Computed values

Calculations on TaRu2Al (space group P4/mmm) with DFT-PBEsol yield a volume of the conventional unit cell of 57.35 Å³ and a number of atoms in the cell of 4. With r2SCAN+rVV10, we obtain for As2Te2Se (space group R-3m) a volume of the conventional unit cell (hexagonal axes, 15 atoms) of 400.1 Å³. Calculations on Sc2Ni5As3 (space group Cmc2_1) with DFT-r2SCAN yield a volume of the conventional unit cell of 553.2 Å³ and a number of formula units Z of 4. Calculations on cadmium metastannate (CdSnO3) (space group C2/m) with DFT-PBE yield a volume of the conventional unit cell of 291.4 Å³, a number of formula units Z of 4 and a volume per atom of 14.57 Å³. With DFT-HSE06, we obtain for YPdAuAg (space group F222) a volume of the conventional unit cell (16 atoms) of 302.3 Å³. Calculations on CsZn2GaSe4 (space group I222) with DFT-HSE06 yield a volume of the conventional unit cell (16 atoms) of 515.0 Å³. Calculations on CsCaBr2I (space group Pmma) with r2SCAN+D4 yield a volume of the conventional unit cell (Z = 2) of 399.7 Å³ and a volume per atom of 39.97 Å³. With DFT-r2SCAN, we obtain for PdPt2In2 (space group C2/c) a volume of the conventional unit cell of 343.4 Å³ and a number of formula units Z of 4.